First-principles data

- InTa3O9 [P21/m]: HSE06 magnetic moment 0.00 μB per formula unit
- cubic Sr3CsGeCl3 [Pm-3m, No. 221]: HSEsol magnetic moment 0.00 μB per formula unit
- chalcopyrite BeCN2: r²SCAN magnetic moment 0.00 μB per formula unit
- cubic Rh4Fe3Ge [Im-3m, No. 229]: r²SCAN magnetic moment 0.00 μB per formula unit